First-principles data

formula; space group; system; experiment; method; result
Ti3GaN; Cmcm; -; -; PBEsol+DMFT at 600 K with a fixed double counting; "magnetic ions' share of the states at the poorer edge of the gap by DMFT, taken as 0 if there is no gap or a wide band sets it 0.00 %; electronic heat capacity coefficient by DMFT 8.60 mJ/(mol K²)"
NbAu4; C2/m; -; -; PBEsol+DMFT; electronic heat capacity coefficient γ 15.245 mJ/(mol K²)
Sc5Pd6Ag; Immm; -; -; DFT-r2SCAN; "energy above hull 11 meV/atom; cohesive energy 4.80 eV/atom; states at Fermi level 0.61 per eV per atom; unenhanced Sommerfeld coefficient 17.4 mJ/(mol K²); density 7.70 g/cm³"
Mg2Ni3O8; C2/m; -; -; r2SCAN+U, harmonic, at constant volume; harmonic heat capacity at 298 K by r2SCAN+U 222 J/(mol K)
MgMn2Pt9; P4/mmm; -; -; DFT-r2SCAN; "energy above hull 0.0 meV/atom; cohesive energy 5.50 eV/atom; states at Fermi level 0.77 per eV per atom; unenhanced Sommerfeld coefficient 21.7 mJ/(mol K²); density 17.43 g/cm³; formation energy with spin-orbit coupling -0.529 eV/atom"
(110) NaBa2RuO6 surface; Fm-3m; 5.8 Å film; -; PBEsol+DMFT; electronic heat capacity coefficient γ 34.19 mJ/(mol K²)
wurtz-stannite Li2CdGeO4; -; -; -; DFT-r2SCAN; "bulk modulus at 0 K 75 GPa; bulk modulus at 300 K 74 GPa; heat capacity at constant pressure at 300 K 149.6 J/(mol K); specific heat at 300 K 0.570 J/(g K)"
Sc6NiGa5; Cmmm; -; -; PBEsol+DMFT; electronic heat capacity coefficient γ 26.72 mJ/(mol K²)
TiRuPtAl; P4mm; -; -; PET-OMAD-S (machine-learned potential); entropy at 298.15 K 120.96 J/(mol K)
SrAl2(PO4)2F2; P212121; -; -; DFT-r2SCAN; "isochoric heat capacity (50 K) 27 J/(mol K); isochoric heat capacity (100 K) 82 J/(mol K); isochoric heat capacity (200 K) 180 J/(mol K); isochoric heat capacity (298 K) 242 J/(mol K); isochoric heat capacity (600 K) 324 J/(mol K); isochoric heat capacity (1000 K) 354 J/(mol K)"
AgVTe4; C2/m; -; -; r2SCAN+rVV10; "energy above hull 82 meV/atom; cohesive energy 3.23 eV/atom; states at Fermi level 0.21 per eV per atom; unenhanced Sommerfeld coefficient 3.00 mJ/(mol K²); density 6.71 g/cm³; formation energy with spin-orbit coupling -0.208 eV/atom"
PrMo2Si2C; P4/mmm; -1.5% biaxial strain in the (001) plane; -; PBEsol+DMFT; electronic heat capacity coefficient γ 7.926 mJ/(mol K²)
Ga2SbBi; P-4m2; -; -; DFT-r2SCAN; "lowest optical phonon at the zone centre (negative if imaginary) 34.87 cm⁻¹; mean linear thermal expansion coefficient at 300 K 7.119 10⁻⁶/K; thermal expansion coefficient across the c axis at 300 K 6.668 10⁻⁶/K; thermal expansion coefficient along the c axis at 300 K 8.023 10⁻⁶/K; mean Grüneisen parameter at 300 K 0.778; heat capacity at constant pressure at 300 K 96.28 J/(mol K)"
HfNb2Pd9; I4/mmm; -; -; DFT-r2SCAN; "energy above hull 22 meV/atom; cohesive energy 5.24 eV/atom; states at Fermi level 0.36 per eV per atom; unenhanced Sommerfeld coefficient 10.3 mJ/(mol K²); density 11.83 g/cm³; formation energy with spin-orbit coupling -0.565 eV/atom"
La2GaSbO7; Imma; -; -; DFT-r2SCAN; "vibrational entropy (50 K) 16 J/(mol K); vibrational entropy (100 K) 58 J/(mol K); vibrational entropy (200 K) 151 J/(mol K); vibrational entropy (298 K) 230 J/(mol K); vibrational entropy (600 K) 398 J/(mol K); vibrational entropy (1000 K) 532 J/(mol K)"
Sc3Pd2Si3; Cmcm; -; -; DFT-r2SCAN; "energy above hull 5 meV/atom; cohesive energy 5.26 eV/atom; states at Fermi level 0.38 per eV per atom; unenhanced Sommerfeld coefficient 7.20 mJ/(mol K²); density 5.27 g/cm³"
Sc8Zn; I4/mmm; -; -; DFT-r2SCAN; "energy above hull 124 meV/atom; cohesive energy 3.72 eV/atom; states at Fermi level 1.13 per eV per atom; unenhanced Sommerfeld coefficient 24.03 mJ/(mol K²); density 3.32 g/cm³"
K3InU3S8; R-3m; -; -; r2SCAN+rVV10; "energy above hull 46 meV/atom; cohesive energy 4.80 eV/atom; states at Fermi level 0.27 per eV per atom; unenhanced Sommerfeld coefficient 9.6 mJ/(mol K²); density 4.83 g/cm³; formation energy with spin-orbit coupling -1.593 eV/atom"
C-type yttrium sesquioxide (Y2O3); -; -; heat capacity 103 J/(mol K); DFT-r2SCAN; "isochoric heat capacity (50 K) 11.5 J/(mol K); isochoric heat capacity (100 K) 39.0 J/(mol K); isochoric heat capacity (200 K) 81.0 J/(mol K); isochoric heat capacity (298 K) 100.5 J/(mol K); isochoric heat capacity (600 K) 118.0 J/(mol K); isochoric heat capacity (1000 K) 122.0 J/(mol K)"
ZnInON; Pmc21; -; -; DFT-r2SCAN; "vibrational entropy (50 K) 8.4 J/(mol K); vibrational entropy (100 K) 28.0 J/(mol K); vibrational entropy (200 K) 64.0 J/(mol K); vibrational entropy (298 K) 93.2 J/(mol K); vibrational entropy (600 K) 154.8 J/(mol K); vibrational entropy (1000 K) 203.6 J/(mol K)"
Ba3CaRh2O9; P-3m1; -; -; DFT-r2SCAN; "energy above hull 9 meV/atom; cohesive energy 5.11 eV/atom; states at Fermi level 0.23 per eV per atom; unenhanced Sommerfeld coefficient 8.0 mJ/(mol K²); density 6.38 g/cm³"
Sm4Ge3S12; R3c; -; -; DFT-r2SCAN; "vibrational entropy (50 K) 74 J/(mol K); vibrational entropy (100 K) 205 J/(mol K); vibrational entropy (200 K) 429 J/(mol K); vibrational entropy (298 K) 593 J/(mol K); vibrational entropy (600 K) 906 J/(mol K); vibrational entropy (1000 K) 1144 J/(mol K)"
Au4Ga2Sn; Cmmm; -; -; DFT-r2SCAN; "energy above hull 67 meV/atom; cohesive energy 3.34 eV/atom; states at Fermi level 0.35 per eV per atom; unenhanced Sommerfeld coefficient 5.74 mJ/(mol K²); density 12.71 g/cm³; formation energy with spin-orbit coupling -0.102 eV/atom"
Er2(SeO3)3; P-1; -; -; DFT-r2SCAN; "vibrational entropy (50 K) 32 J/(mol K); vibrational entropy (100 K) 99 J/(mol K); vibrational entropy (200 K) 224 J/(mol K); vibrational entropy (298 K) 322 J/(mol K); vibrational entropy (600 K) 531 J/(mol K); vibrational entropy (1000 K) 700 J/(mol K)"